## Hf4PdN2 (space group #63)
DFT (r2SCAN) results
mean atoms-in-molecules (AIM) charge on Hf: 1.56 e
mean atoms-in-molecules (AIM) charge on Pd: -2.20 e
mean atoms-in-molecules (AIM) charge on N: -2.01 e

## Li2Sn (space group #63)
DFT (r2SCAN) results
mean atoms-in-molecules (AIM) charge on Li: 0.85 e
mean atoms-in-molecules (AIM) charge on Sn: -1.70 e

## TbNiSn (space group #62)
DFT (r2SCAN) results
mean atoms-in-molecules (AIM) charge on Tb: 1.51 e
mean atoms-in-molecules (AIM) charge on Ni: -0.82 e
mean atoms-in-molecules (AIM) charge on Sn: -0.68 e

## MgCoP2O7 (space group #2)
r2SCAN+U results
mean atoms-in-molecules (AIM) charge on Mg: 1.79 e
mean atoms-in-molecules (AIM) charge on Co: 1.49 e
mean atoms-in-molecules (AIM) charge on P: 3.89 e
mean atoms-in-molecules (AIM) charge on O: -1.58 e

## PdSe2 (space group #205)
DFT (r2SCAN) results
mean atoms-in-molecules (AIM) charge on Pd: 0.22 e
mean atoms-in-molecules (AIM) charge on Se: -0.11 e

## Ba10Cu5O17 (space group #2)
DFT (r2SCAN) results
mean atoms-in-molecules (AIM) charge on Ba: 1.53 e
mean atoms-in-molecules (AIM) charge on Cu: 1.14 e
mean atoms-in-molecules (AIM) charge on O: -1.23 e

## GeBr2 (space group #64)
r2SCAN+rVV10 results
mean atoms-in-molecules (AIM) charge on Ge: 0.99 e
mean atoms-in-molecules (AIM) charge on Br: -0.50 e

## Mo10Si5P (space group I422)
DFT (r2SCAN) results
mean atoms-in-molecules (AIM) charge on Mo: 0.36 e
mean atoms-in-molecules (AIM) charge on Si: -0.48 e
mean atoms-in-molecules (AIM) charge on P: -1.22 e

## FeCu6Zn5 (space group #65)
DFT (r2SCAN) results
mean atoms-in-molecules (AIM) charge on Fe: 0.37 e
mean atoms-in-molecules (AIM) charge on Cu: -0.20 e
mean atoms-in-molecules (AIM) charge on Zn: 0.17 e

## FePd6Cu2 (space group #12)
DFT (r2SCAN) results
mean atoms-in-molecules (AIM) charge on Fe: 0.83 e
mean atoms-in-molecules (AIM) charge on Pd: -0.21 e
mean atoms-in-molecules (AIM) charge on Cu: 0.22 e

## Pd2CuBi (space group P4/mmm)
DFT (r2SCAN) results
mean atoms-in-molecules (AIM) charge on Pd: -0.33 e
mean atoms-in-molecules (AIM) charge on Cu: 0.21 e
mean atoms-in-molecules (AIM) charge on Bi: 0.44 e

## Gd6RuCl10 (space group #2)
r2SCAN+rVV10 results
mean atoms-in-molecules (AIM) charge on Gd: 1.70 e
mean atoms-in-molecules (AIM) charge on Ru: -2.47 e
mean atoms-in-molecules (AIM) charge on Cl: -0.78 e

## Ca4AgCd3 (space group R-3m)
DFT (r2SCAN) results
mean atoms-in-molecules (AIM) charge on Ca: 1.32 e
mean atoms-in-molecules (AIM) charge on Ag: -1.41 e
mean atoms-in-molecules (AIM) charge on Cd: -1.29 e

## Ag2FeSnSe4 (space group #31)
r2SCAN+rVV10 results
mean atoms-in-molecules (AIM) charge on Ag: 0.33 e
mean atoms-in-molecules (AIM) charge on Fe: 0.96 e
mean atoms-in-molecules (AIM) charge on Sn: 1.23 e
mean atoms-in-molecules (AIM) charge on Se: -0.72 e

## Zr3RhPd2 (space group #65)
DFT (r2SCAN) results
mean atoms-in-molecules (AIM) charge on Zr: 1.51 e
mean atoms-in-molecules (AIM) charge on Rh: -1.79 e
mean atoms-in-molecules (AIM) charge on Pd: -1.37 e

## Hf5Ga3S (space group P63/mcm)
DFT (r2SCAN) results
mean atoms-in-molecules (AIM) charge on Hf: 1.26 e
mean atoms-in-molecules (AIM) charge on Ga: -1.59 e
mean atoms-in-molecules (AIM) charge on S: -1.53 e

## Ba4Sr2Y3Sb3O18 (space group #1)
DFT (r2SCAN) results
mean atoms-in-molecules (AIM) charge on Ba: 1.57 e
mean atoms-in-molecules (AIM) charge on Sr: 1.64 e
mean atoms-in-molecules (AIM) charge on Y: 2.22 e
mean atoms-in-molecules (AIM) charge on Sb: 3.05 e
mean atoms-in-molecules (AIM) charge on O: -1.41 e

## Pb2HgCrO6 (space group #2)
r2SCAN+rVV10 results
mean atoms-in-molecules (AIM) charge on Pb: 1.45 e
mean atoms-in-molecules (AIM) charge on Hg: 1.00 e
mean atoms-in-molecules (AIM) charge on Cr: 2.16 e
mean atoms-in-molecules (AIM) charge on O: -1.01 e

## CsCuF4 (space group #140)
DFT (r2SCAN) results
mean atoms-in-molecules (AIM) charge on Cs: 0.96 e
mean atoms-in-molecules (AIM) charge on Cu: 1.57 e
mean atoms-in-molecules (AIM) charge on F: -0.63 e

## Na2SrAg2Sb2 (space group #166)
r2SCAN+rVV10 results
mean atoms-in-molecules (AIM) charge on Na: 0.80 e
mean atoms-in-molecules (AIM) charge on Sr: 1.44 e
mean atoms-in-molecules (AIM) charge on Ag: -0.37 e
mean atoms-in-molecules (AIM) charge on Sb: -1.14 e

## Sr2Ni2In3 (space group #12)
DFT (r2SCAN) results
mean atoms-in-molecules (AIM) charge on Sr: 1.29 e
mean atoms-in-molecules (AIM) charge on Ni: -0.73 e
mean atoms-in-molecules (AIM) charge on In: -0.37 e

## ZnTaNbO6 (space group #18)
DFT (r2SCAN) results
mean atoms-in-molecules (AIM) charge on Zn: 1.45 e
mean atoms-in-molecules (AIM) charge on Ta: 3.00 e
mean atoms-in-molecules (AIM) charge on Nb: 2.85 e
mean atoms-in-molecules (AIM) charge on O: -1.22 e

## C18H9N5 (space group #2)
r2SCAN+rVV10 results
mean atoms-in-molecules (AIM) charge on C: 0.26 e
mean atoms-in-molecules (AIM) charge on H: 0.19 e
mean atoms-in-molecules (AIM) charge on N: -1.27 e

## NdPdGa (space group #62)
DFT (r2SCAN) results
mean atoms-in-molecules (AIM) charge on Nd: 1.47 e
mean atoms-in-molecules (AIM) charge on Pd: -1.22 e
mean atoms-in-molecules (AIM) charge on Ga: -0.25 e

## Ca2SnVO6 (space group #14)
r2SCAN+U results
mean atoms-in-molecules (AIM) charge on Ca: 1.60 e
mean atoms-in-molecules (AIM) charge on Sn: 2.55 e
mean atoms-in-molecules (AIM) charge on V: 2.24 e
mean atoms-in-molecules (AIM) charge on O: -1.33 e

## BaSrMg2F8 (space group I-4)
DFT (r2SCAN) results
mean atoms-in-molecules (AIM) charge on Ba: 1.73 e
mean atoms-in-molecules (AIM) charge on Sr: 1.74 e
mean atoms-in-molecules (AIM) charge on Mg: 1.79 e
mean atoms-in-molecules (AIM) charge on F: -0.88 e

## Sr3MgO (space group #221)
r2SCAN+rVV10 results
mean atoms-in-molecules (AIM) charge on Sr: 1.18 e
mean atoms-in-molecules (AIM) charge on Mg: -1.97 e
mean atoms-in-molecules (AIM) charge on O: -1.58 e

## La2Ag3AuSn4 (space group P-4m2)
DFT (r2SCAN) results
mean atoms-in-molecules (AIM) charge on La: 1.56 e
mean atoms-in-molecules (AIM) charge on Ag: -0.57 e
mean atoms-in-molecules (AIM) charge on Au: -0.98 e
mean atoms-in-molecules (AIM) charge on Sn: -0.11 e

## PtAu2F8 (space group #2)
r2SCAN+rVV10 results
mean atoms-in-molecules (AIM) charge on Pt: 2.05 e
mean atoms-in-molecules (AIM) charge on Au: 1.17 e
mean atoms-in-molecules (AIM) charge on F: -0.55 e

## Cu6ZnIn (space group #187)
DFT (r2SCAN) results
mean atoms-in-molecules (AIM) charge on Cu: -0.10 e
mean atoms-in-molecules (AIM) charge on Zn: 0.24 e
mean atoms-in-molecules (AIM) charge on In: 0.36 e

## Hf2TcIr (space group Fm-3m)
DFT (r2SCAN) results
mean atoms-in-molecules (AIM) charge on Hf: 1.63 e
mean atoms-in-molecules (AIM) charge on Tc: -1.07 e
mean atoms-in-molecules (AIM) charge on Ir: -2.19 e

## CsRb2OCl (space group #38)
r2SCAN+rVV10 results
mean atoms-in-molecules (AIM) charge on Cs: 0.76 e
mean atoms-in-molecules (AIM) charge on Rb: 0.80 e
mean atoms-in-molecules (AIM) charge on O: -1.50 e
mean atoms-in-molecules (AIM) charge on Cl: -0.86 e